{"compound": "YSc₃Pt₄", "space_group": "P4/mmm", "method": "DFT-r2SCAN", "average atomic basin volume of yttrium from Bader analysis [Å3]": 13.6, "average atomic basin volume of scandium from Bader analysis [Å3]": 10.3, "average atomic basin volume of platinum from Bader analysis [Å3]": 26.0}
{"compound": "spinel HgAl₂Se₄", "method": "DFT-r2SCAN", "minimum Al–Se interatomic distance [Å]": 2.58, "minimum Hg–Se interatomic distance [Å]": 2.63}
{"compound": "Sc3Au4In", "space_group": "P4/mmm", "method": "DFT-r2SCAN", "real part of the dielectric function at 633 nm": -2.3, "imaginary permittivity ε″ at 633 nm": 11}
{"compound": "CaPd₂GeSi", "space_group": "I4mm", "method": "DFT-r2SCAN", "remark": "metallic, and in good metals electrons carry most of the heat", "electronic part of the thermal conductivity at 300 K derived from the electrical resistivity via the W–F law [W/m-K]": 35, "Pugh's ductility index (B/G)": 2.66, "speed of longitudinal sound waves [km/s]": 4.93, "speed of sound (transverse waves) [km/s]": 2.47, "mean acoustic wave velocity [km/s]": 2.77, "Debye temperature (ΘD) [K]": 315, "minimum lattice thermal conductivity κ_min [W/m-K]": 0.80}
{"compound": "HfZrN₂O", "space_group": "I4mm", "system": "at 3 GPa", "method": "DFT-PBEsol", "cell volume per atom [Å³ per atom]": 17.0}
{"compound": "wurtzite aluminum nitride", "system": "manganese diffusing interstitially, q = +2, unpaired electrons: 5", "method": "RPA+ on HSE06's orbitals", "remark": "r2SCAN's value in the smaller cell, where this and the later corrections are taken, differs from the larger cell's by 0.20 eV; this method missed its lab check", "migration energy within the (0 0 1) plane [eV]": 1.33}
{"compound": "thortveitite-type magnesium pyroarsenate", "system": "p-type transport", "method": "r2SCAN with spin–orbit coupling", "Seebeck coefficient (1e+18 cm⁻³ doping, 300 K) [μV/K]": 662, "Seebeck coefficient (1e+19 cm⁻³ doping, 300 K) [μV/K]": 464, "Seebeck coefficient (1e+20 cm⁻³ doping, 300 K) [μV/K]": 276, "Seebeck coefficient (1e+21 cm⁻³ doping, 300 K) [μV/K]": 123}
{"compound": "ordered In₀.₆Ga₀.₄N", "space_group": "I4̄m2", "method": "DFT-r2SCAN", "computed E_gap [eV]": 0.44}